DFT results

- LaSeO3F [P21/m]: r2SCAN+D3(BJ)-ATM unit cell volume (Z = 2) 229.0 Å³
- Sc-Pt-In compound ScPt2In [P6_3/mmc]: r²SCAN unit cell volume (Z = 2) 149.4 Å³
- Ca2LaAu2 [P4/mbm]: r²SCAN unit cell volume (Z = 2) 279.1 Å³
- lutetium nickel arsenide (LuNiAs) [P-62m]: r²SCAN unit cell volume 148.3 Å³, number of atoms in the cell 9, volume per atom 16.48 Å³
- barium platinum telluride (BaPtTe) [I4_1md]: r²SCAN unit cell volume (Z = 4) 350.3 Å³
- B3Al5As3Sb5 [R3m]: vdW-DF2 unit cell volume (hexagonal axes, 48 atoms) 1206 Å³, volume per atom 25.12 Å³
- Tm [P6_3/mmc]: r²SCAN unit cell volume (2 atoms) 65.87 Å³, volume per atom 32.93 Å³
- NaAlSe2 [C2]: LDA unit cell volume (Z = 4) 554.1 Å³, volume per atom 34.63 Å³
- ZnHgSeTe [R3m]: Stillinger-Weber (force field) unit cell volume (hexagonal axes, 12 atoms) 332.3 Å³
- potassium molybdenum telluride (KMo3Te3) [P6_3/m]: PBEsol unit cell volume (14 atoms) 363.5 Å³
- niobium gallium germanide (Nb6GaGe) [Pm-3]: PBEsol unit cell volume 133.3 Å³, number of atoms in the cell 8
- MgZnSi2N4 [Pc]: PET-OMat-S (machine-learned potential) unit cell volume (16 atoms) 171.3 Å³
- Cd3Hg2S5 [R3m]: LDA unit cell volume (hexagonal axes, 30 atoms) 736.6 Å³, volume per atom 24.55 Å³
- magnesium zinc oxide (Mg3ZnO4) [Pm-3m]: RPBE+D3 unit cell volume (8 atoms) 78.02 Å³
- barium tin fluoride (BaSnF6) [Cmme]: r²SCAN unit cell volume 470.5 Å³, number of formula units Z 4, volume per atom 14.70 Å³
- Fe-Pd compound Fe7Pd [Pmmm]: PBEsol unit cell volume (Z = 1) 93.61 Å³, volume per atom 11.70 Å³
- BAlNAs [Pmc2_1]: PBEsol unit cell volume 99.07 Å³, number of atoms in the cell 8
- indium aluminum sulfide (InAlS2) [I4/mcm]: r2SCAN+rVV10 unit cell volume (16 atoms) 363.7 Å³
- TiRh2Pd [P4/mmm]: PBEsol unit cell volume 55.70 Å³, number of formula units Z 1, volume per atom 13.93 Å³
- MoSSe [P-6m2]: PBE+D3(BJ) unit cell volume 110.4 Å³, number of formula units Z 2
- calcium aluminum thorium oxide (CaAl2ThO6) [P2_1/m]: r²SCAN unit cell volume 210.2 Å³, number of atoms in the cell 20
- C16H14Cl2O3 [P2_1]: r2SCAN+rVV10 unit cell volume 670.6 Å³, number of formula units Z 2
- Ag-Ti-Al compound AgTiAl2 [P-6m2]: PBE unit cell volume (Z = 1) 66.54 Å³
- barium lead zirconium oxide (BaPbZr2O6) [Pm]: MACE-MPA-0 (machine-learned potential) unit cell volume 153.8 Å³, number of formula units Z 1
- Ru-Rh compound Ru3Rh [Pm-3m]: r²SCAN unit cell volume 54.27 Å³, number of formula units Z 1
- strontium copper nitride (Sr2CuN) [Cmcm]: r²SCAN unit cell volume 370.1 Å³, number of formula units Z 4, volume per atom 23.13 Å³
- Ir-Ni compound Ir3Ni [Fmmm]: PBEsol unit cell volume (16 atoms) 212.1 Å³
- magnesium cadmium tungsten oxide (MgCd2WO6) [R3]: r2SCANh unit cell volume (hexagonal axes) 345.3 Å³, number of atoms in the cell 30
- rocksalt CaO: rev-vdW-DF2 unit cell volume (8 atoms) 109.9 Å³, volume per atom 13.74 Å³
- europium selenide (EuSe2) [I4/mcm]: BEEF-vdW unit cell volume 328.2 Å³, number of formula units Z 4
- barium tantalum nitride (BaTaN2) [R-3m]: r2SCAN+D3(BJ) unit cell volume (hexagonal axes, 12 atoms) 171.4 Å³, volume per atom 14.29 Å³
- Ru-Ir compound Ru3Ir [Pmmn]: MS-B86bl unit cell volume (Z = 2) 108.4 Å³